DFT results

r2SCAN+U predicts that CuPtO2 [Pmna] has a unit cell volume (16 atoms) of 190.4 Å³ and a volume per atom of 11.90 Å³. r2SCAN+rVV10 gives PuK₂S₃ [C2/m, no. 12] a unit cell volume (Z = 4) of 651.1 Å³. LDA gives AlNiMoW [F4̄3m, no. 216] a unit cell volume (Z = 4) of 219.4 Å³. SevenNet-0+D3(BJ) (machine-learned potential) gives Al2TiO5 [Pnnm] a unit cell volume (32 atoms) of 376.2 Å³. PBEsol gives Ta₂TiSiC₄ [R3m, no. 160] a unit cell volume (hexagonal axes) of 243.5 Å³ and a number of formula units Z of 3. r2SCAN+rVV10 predicts that IrSb₂ [Pa3̄, no. 205] has a unit cell volume of 265.1 Å³ and a number of atoms in the cell of 12. r2SCAN predicts that Al₂ZnTi₃ [Cmmm, no. 65] has a unit cell volume (Z = 2) of 189.0 Å³ and a volume per atom of 15.75 Å³. PET-OMat-S (machine-learned potential) gives AlGaP₂ [P4̄m2, no. 115] a unit cell volume (4 atoms) of 83.52 Å³. RPBE predicts that NbF₅ [C2/m, no. 12] (remark: it relaxed far from the starting structure) has a unit cell volume (Z = 8) of 1079 Å³. r2SCAN predicts that CsMoO₆P [Fddd, no. 70] has a unit cell volume of 2274 Å³ and a number of atoms in the cell of 144. PBEsol predicts that Ti4Rh8Ni3Pd [I4/mmm] has a unit cell volume (Z = 2) of 421.9 Å³ and a volume per atom of 13.18 Å³. MACE-MPA-0 (machine-learned potential) predicts that In4GaAs3Sb2 [R3m] has a unit cell volume (hexagonal axes, 30 atoms) of 936.8 Å³. r2SCAN gives Cu₅Ta [P6̄2m, no. 189] a unit cell volume (6 atoms) of 75.56 Å³ and a volume per atom of 12.59 Å³. r2SCAN+rVV10 gives Y2SiTe [I41/amd] a unit cell volume of 435.4 Å³ and a number of atoms in the cell of 16. CHGNet 0.3.0 (machine-learned potential) predicts that Pb₂GaNiO₆ [R3, no. 146] has a unit cell volume (hexagonal axes) of 370.5 Å³ and a number of formula units Z of 3. r2SCAN predicts that Ni₃P [I4̄, no. 82] has a unit cell volume of 340.2 Å³, a number of atoms in the cell of 32 and a volume per atom of 10.63 Å³. PBE0 predicts that Cs₂Er₂WO₁₂As₂ [P2₁2₁2₁, no. 19] has a unit cell volume (Z = 4) of 1385 Å³. HSE06 predicts that Ru₂ZrHfP₂ [P4̄m2, no. 115] has a unit cell volume (6 atoms) of 104.1 Å³. PBE gives CeN [Fm3̄m, no. 225] a unit cell volume of 129.0 Å³ and a number of formula units Z of 4. RPBE predicts that A15 ReMo₃ has a unit cell volume (8 atoms) of 127.9 Å³. r2SCAN+rVV10 gives In₇As₅S₃ [R3m, no. 160] a unit cell volume (hexagonal axes) of 1252 Å³, a number of atoms in the cell of 45 and a volume per atom of 27.83 Å³. r2SCAN predicts that PdRaH₂ [P4/mbm, no. 127] has a unit cell volume of 141.8 Å³ and a number of formula units Z of 2. LDA gives BiZn [Pbca, no. 61] a unit cell volume of 408.5 Å³ and a number of formula units Z of 8. r2SCAN gives Au₃Pd₂Ti [P2₁/m, no. 11] a unit cell volume of 193.9 Å³ and a number of atoms in the cell of 12.